First-principles data

LiC12 in P6/mmm was studied in r2SCAN+rVV10, where its CIELAB lightness L* equals 46, its color coordinate a* equals 11, its CIELAB b* equals 5 and its metric chroma C*_ab equals 12.
Within r2SCAN meta-GGA, FeCo2RhN in P4/mmm is found to have a CIELAB lightness L* of 79, a color coordinate a* of -5, a CIELAB b* of 1 and a metric chroma C*_ab of 5.